Computed values

When LaAu4Ge3 (P4/mmm) is calculated with hybrid DFT (HSE06), the unit cell volume is 163.0 Å³ and the number of atoms in the cell is 8.

When trigonal CdZn2TeSe2 (P3m1) is calculated with DFT (PBE), the unit cell volume (6 atoms) is 165.8 Å³.

When monoclinic Na3ThTi2Te6 (C2/m) is calculated with r²SCAN+rVV10, the volume of the conventional unit cell (24 atoms) is 697.4 Å³.

We ran DFT (r2SCAN) on tetragonal NbNiGe (P4/nmm) and found that its conventional cell volume (Z = 2) is 85.41 Å³.

We ran DFT (PBEsol) on LaCrO3 (R-3c) and found that its unit cell volume (hexagonal axes) is 341.0 Å³, its number of atoms in the cell is 30 and its volume per atom is 11.37 Å³.

When rhombohedral Li2CdSnGe2 (R3m) is calculated with DFT (PBEsol), the conventional cell volume (hexagonal axes) is 374.0 Å³, the number of atoms in the cell is 18 and the volume per atom is 20.78 Å³.

We ran DFT (r2SCAN) on trigonal Li2GeF6 (P321) and found that its volume of the unit cell is 277.0 Å³ and its number of atoms in the cell is 27.

When orthorhombic RhPdZnIn (Cmm2) is calculated with r²SCAN+SOC, the volume of the unit cell (8 atoms) is 121.9 Å³.

When InGa17O18(AsO4)6 (P1) is calculated with r²SCANh, the cell volume V (Z = 1) is 764.9 Å³.

We ran DFT (r2SCAN) on monoclinic YGa7N8 (Cm) and found that its unit cell volume (32 atoms) is 388.8 Å³.

When ZrPtPdIn (F-43m) is calculated with SevenNet-0 (machine-learned potential), the unit cell volume is 293.8 Å³, the number of formula units Z is 4 and the volume per atom is 18.36 Å³.

We ran PET-OMat-S (machine-learned potential) on cubic Ti4N (Pm-3m) and found that its volume of the unit cell is 72.49 Å³, its number of formula units Z is 1 and its volume per atom is 14.50 Å³.

When tetragonal ordered BaMg0.5Zn1.5Bi2 (P-4m2) is calculated with DFT (PBE), the unit-cell volume is 307.3 Å³ and the number of atoms in the cell is 10.

When orthorhombic Nb4Ru (Fmmm) is calculated with DFT (PBEsol), the unit cell volume (Z = 4) is 333.4 Å³.

We ran DFT (r2SCAN) on monoclinic Hf6ZrN7 (C2/m) and found that its unit cell volume (Z = 2) is 323.9 Å³.

We ran r²SCAN+rVV10 on Rb2Te7 (R-3) and found that its unit cell volume (hexagonal axes, 27 atoms) is 1068 Å³ and its volume per atom is 39.55 Å³.

When Y3Fe5O12 (Ia-3d) is calculated with hybrid DFT (HSE06), the cell volume V (Z = 8) is 1891 Å³.

When hexagonal TePF (P-6m2) is calculated with rev-vdW-DF2, the unit cell volume is 113.6 Å³, the number of formula units Z is 2 and the volume per atom is 18.93 Å³.

We ran DFT (PBEsol) on orthorhombic WGa2 (Cmcm) and found that its unit cell volume is 178.8 Å³ and its number of formula units Z is 4.

When triclinic BaSr5As3 (P-1) is calculated with DFT (r2SCAN), the cell volume is 2598 Å³ and the number of formula units Z is 8.

We ran DFT (PBEsol) on pyrite-type PbO2 and found that its volume of the conventional unit cell is 154.1 Å³ and its number of formula units Z is 4.

When tetragonal SrAg2Si2 (I4/mmm) is calculated with DFT (r2SCAN), the volume of the unit cell is 201.9 Å³ and the number of formula units Z is 2.

When Mn4CoRu3 (P4/mmm) is calculated with DFT (r2SCAN), the unit cell volume (8 atoms) is 103.9 Å³ and the volume per atom is 12.99 Å³.

When tetragonal Rb2HgSe2 (I4/mmm) is calculated with DFT (PBEsol), the cell volume is 411.5 Å³ and the number of formula units Z is 2.

When rhombohedral Li6OF4 (R-3m) is calculated with r²SCAN+rVV10, the volume of the unit cell (hexagonal axes) is 587.4 Å³, the number of formula units Z is 6 and the volume per atom is 8.900 Å³.

When orthorhombic TiWSi2O8 (Imm2) is calculated with MACE-MPA-0 (machine-learned potential), the unit cell volume (24 atoms) is 232.6 Å³.

When triclinic C14H15Br2NO (P-1) is calculated with r²SCAN+rVV10, the cell volume V (Z = 2) is 642.8 Å³.

When tetragonal AlHf2VO8 (I-4) is calculated with PET-OMat-S (machine-learned potential), the volume of the unit cell is 251.0 Å³ and the number of atoms in the cell is 24.

When cubic RuPt3 (Pm-3m) is calculated with WC, the unit-cell volume (4 atoms) is 58.73 Å³.

When monoclinic Ba2Ta2O7 (C2/m) is calculated with MACE-MPA-0 (machine-learned potential), the conventional cell volume is 464.4 Å³, the number of atoms in the cell is 22 and the volume per atom is 21.11 Å³.

We ran r²SCAN+rVV10 on monoclinic C14H17NO2 (P2_1) and found that its unit cell volume (68 atoms) is 577.3 Å³ and its volume per atom is 8.490 Å³.

When BaSrZn2Sn2 (P-3m1) is calculated with DFT (PBEsol), the unit cell volume (6 atoms) is 172.2 Å³.